{"compound": "LiGe2N3", "space_group": "Cmc2_1", "system": "temp. 600 K", "method": "r²SCAN", "median phonon mean free path for heat conduction [nm]": 78, "median group velocity vg of the heat carriers [km/s]": 3.9, "median phonon lifetime (heat-carrying modes) [ps]": 18}
{"compound": "Mn4Al3Si", "space_group": "P4/mmm", "method": "PBEsol+DMFT", "largest persistent d-electron local moment in the paramagnet [μ_B]": 2.046, "largest unscreened (instantaneous) d-shell local moment [μ_B]": 2.614}
{"compound": "CdGaAsS", "space_group": "R3m", "system": "indium-for-cadmium substitution, at the defect's most favorable μ limit", "method": "r2SCAN with HSE06 band edges", "midgap formation energy [eV]": -0.14}
{"compound": "C18H12Br4", "space_group": "P-1", "system": "(001)-plane biaxial strain: +2.4%, cell clamped out of plane", "method": "r2SCAN+D3(BJ)", "E_strained − E_unstrained [meV/atom]": 0.850, "avg. in-plane stress (+ = tension) [GPa]": 0.413}
{"compound": "Al4PAsSb2", "space_group": "Cm", "system": "+3% uniaxial strain along [001]", "method": "HSE", "calculated band gap Eg [eV]": 1.39}
{"compound": "FePt2Ni", "space_group": "P4/mmm", "method": "HSE03", "softest optical mode frequency at q = 0 (negative if unstable) [1/cm]": 104.8}
{"compound": "ReSTe", "space_group": "P-1", "system": "freestanding sheet, 2-layer-thick film", "method": "r2SCAN+D3(BJ)", "cleavage energy Ecl [J m⁻²]": 0.45}
{"compound": "La2Pt3Pd4", "space_group": "Fmmm", "method": "r²SCAN", "V/N [Å³/atom]": 18.9}
{"compound": "(112)-oriented WMnPt6 surface", "space_group": "P4/mmm", "method": "RPBE", "E_ads(H) from RPBE [eV]": -0.45, "E_ads(S) from RPBE [eV]": -2.07, "DFT-RPBE ΔΔE_ads(H − S) [eV]": 1.62}
{"compound": "C19H16N2O2", "space_group": "P-1", "method": "r2SCAN+rVV10", "energy above the hull (EAH) [meV/atom]": 222, "cohesive energy [eV atom⁻¹]": 5.18, "calculated density [g cm⁻³]": 1.39}
{"compound": "CaSn2O3", "space_group": "Pnma", "method": "r2SCAN+rVV10", "maximum phonon frequency [1/cm]": 713, "frequency of the highest longitudinal optical (LO) mode at the Γ point [1/cm]": 713, "average phonon frequency [1/cm]": 275, "θD (from mean phonon frequency) [K]": 527, "maximum phonon gap [1/cm]": 0, "zero-point energy (ZPE) [meV/atom]": 51.1}
{"compound": "BiCu2AlSe4", "space_group": "I-42m", "method": "r2SCAN+rVV10", "band gap pressure coefficient [meV/GPa]": -18.8, "calculated dE_g/d ln V [eV]": 1.21, "calculated derivative of the smallest direct gap with respect to ln V [eV]": 1.02, "K [GPa]": 64.2}
{"compound": "Nb3Fe5Co3Al", "space_group": "P3m1", "method": "r²SCAN", "calculated density [g cm⁻³]": 8.05}
{"compound": "glassy Sb0.58Se0.22Te0.2", "method": "r2SCAN with HSE06's shift", "remark": "a learned potential made the glass; this method failed a lab check: Tauc gap, between like materials", "calculated E_Tauc [eV]": 0.487}
{"compound": "MgPd9Cu2", "space_group": "P4/mmm", "method": "r²SCAN", "unscreened Drude plasma frequency ħω_p [eV]": 5.52, "minimum Drude plasma frequency over polarization directions [eV]": 5.20, "−ε1/ε2 at 633 nm": 0.71, "total solar absorptance of an opaque surface [%]": 28, "VLT (10 nm film) [%]": 25, "width of the hyperbolic region [eV]": 0.00}
{"compound": "FeAuO4", "space_group": "I41md", "system": "at 600 K", "method": "r2SCAN+U", "lattice thermal conductivity (κl) along [100] [W/m·K]": 6.3, "κL along b [W/m·K]": 6.3, "κ_lat (c axis) [W/m·K]": 7.2}
{"compound": "β-SrCN2", "space_group": "R-3m", "method": "RPBE", "formation energy from the elements [eV atom⁻¹]": -0.77, "measured": "SrCN2 (phase not stated): formation enthalpy -72.5 kcal/mol (298 K)"}
{"compound": "chalcopyrite InGaAs2", "system": "interstitial arsenic, at the defect's most favorable μ limit", "method": "r2SCAN+rVV10 with HSE06 band edges", "remark": "further charges may be stable", "midgap formation energy [eV]": 2.83}
{"compound": "Li4MnSnW2O12", "space_group": "P1", "method": "HSE", "calculated band gap Eg [eV]": 2.80}
{"compound": "RbAgHfTeSeS", "space_group": "P2_1/m", "method": "r2SCAN+rVV10", "Ag 4d PDOS at EF (states/eV/Ag atom)": 0.012, "Hf 5d PDOS at EF (states/eV/Hf atom)": 0.18, "Te 5s PDOS at EF (states/eV/Te atom)": 0.00, "Te 5p PDOS at EF (states/eV/Te atom)": 0.084, "Se 4p PDOS at EF (states/eV/Se atom)": 0.007, "S 3p PDOS at EF (states/eV/S atom)": 0.017}
{"compound": "Ba2Zn(BO3)2", "space_group": "C2/m", "method": "r2SCAN shifted to the HSE06 gap", "refractive index extrapolated to infinite wavelength": 1.81, "high-frequency dielectric constant": 3.26, "n(589 nm)": 1.83, "long-wavelength birefringence": 0.075, "birefringence at 589 nm": 0.079, "reciprocal dispersive power": 59}
{"compound": "tetragonal tin monoxide", "space_group": "P4/nmm", "system": "Zn_i migration, q=+2", "method": "r²SCAN", "migration barrier in the (0 0 1) plane [eV]": 0.65, "upper bound on the 3D migration barrier [eV]": 1.34}
{"compound": "ZnMnN", "space_group": "R3m", "method": "r²SCAN", "per-atom electron population of the occupied Zn(3d) states": 9.9, "normalized first moment of the occupied Zn 3d projected density of states about EF [eV]": -7.43, "per-atom electron population of the occupied Mn(3d) states": 5.5, "normalized first moment of the occupied Mn 3d projected density of states about EF [eV]": -3.10, "per-atom electron population of the occupied N(2p) states": 4.3, "normalized first moment of the occupied N 2p projected density of states about EF [eV]": -4.54}
{"compound": "Na2Ni(CO3)2", "space_group": "R-3", "method": "r2SCAN+U", "effective mass of holes in the a–b plane [mₑ]": 3.5, "hole effective mass along the c axis [mₑ]": 10}